compound  space group  functional  result
CsCl-type PrCd  -  r2SCAN  Pr local moment (4f moments not included) 0.24 μ_B
SmCd2  No. 191  r2SCAN  Sm local moment (4f moments not included) 0.12 μ_B
Tb6IrBr10  P-1  r2SCAN+rVV10  Ir local moment (4f moments not included) -0.04 μ_B